Computed values

When Ra2CeIrO6 (space group Fm-3m) is calculated with HSE, the calculated VBM–CBM gap is 0.64 eV.

When TiSnSe4 (space group C2/m, monoclinic) is calculated with HSEsol+SOC, the calculated VBM–CBM gap is 0.00 eV.

When ordered Sc2S0.5Se1.5Te (space group R3m, rhombohedral) (fixed In4SSe3Te2 cell) is calculated with vdW-DF, the calculated VBM–CBM gap is 0.93 eV.

When ordered Sr0.5Ca0.5O (space group R-3m, rhombohedral) is calculated with HSE, the calculated VBM–CBM gap is 4.94 eV.

When a two-dimensional structure of LiTlCl4 (space group C2/m, monoclinic) (1 monolayer) is calculated with DFT-LDA, the calculated VBM–CBM gap is 2.43 eV.

We ran r²SCAN+rVV10 on C11H11F3N2O3S (space group P-1, triclinic) and found that its calculated VBM–CBM gap is 4.01 eV.

We ran DFT-LDA on TaZrCrRu (space group P4mm, tetragonal) and found that its calculated VBM–CBM gap is 0.00 eV.

When CaNiH4 (space group Cmcm, orthorhombic) is calculated with HSE, the calculated VBM–CBM gap is 1.01 eV.

When V2Rh3 (space group Immm, orthorhombic) is calculated with HSE, the calculated VBM–CBM gap is 0.00 eV.

When Mo3N2Cl11 (space group Pca21, orthorhombic) is calculated with HSE, the calculated VBM–CBM gap is 1.47 eV.

We ran revM11 on Ba2SiSe2S2 (space group P21/m, monoclinic) and found that its calculated VBM–CBM gap is 8.09 eV.

When Ba2ZnScSe5 (space group Cmc21, orthorhombic) is calculated with r²SCAN+rVV10, the calculated VBM–CBM gap is 0.00 eV.